Calculated properties

[Boltzmann equation in r2SCAN] Y6IrO12 (yttrium iridium oxide) (space group R-3) (remark: without scattering by spins): ratio of the lattice thermal conductivity in r2SCAN at 300 K in the best direction to that in the worst = 1.26, lattice thermal conductivity in r2SCAN at 300 K in the worst direction = 5.06 W/(m K), mean lattice thermal conductivity at 300 K by the Boltzmann equation in r2SCAN = 5.49 W/(m K)